Computed values

Crystal  Symmetry  Theory  Formation energy [eV/atom]  measured
Rb₃VTe₂Se₂  Fmm2  r2SCAN+rVV10  -1.06  -
monoclinic WO₃  P2₁/c  DFT (r2SCAN)  -2.31  formation enthalpy -200 kcal/mol, or -2.17 eV/atom
K₂TcBr₅Cl  I4mm  r2SCAN+rVV10  -1.34  -
Ta₃Ru₅B₂  P4/mbm  DFT (r2SCAN)  -0.58  -